First-principles data

- yttrium cobalt silicide YCo2Si2 in I4/mmm: r²SCAN (remark: metallic, and in good metals electrons carry most of the heat) electronic thermal conductivity from the Wiedemann–Franz law at 300 K 60 W m⁻¹ K⁻¹, longitudinal acoustic velocity 7.07 km/s, shear wave velocity 4.24 km/s, vm 4.69 km/s, Debye temperature 574 K, κ_min 1.5 W m⁻¹ K⁻¹
- FePt3Ga4 in R3: r²SCAN shear elastic modulus 58 GPa, Young's modulus 155 GPa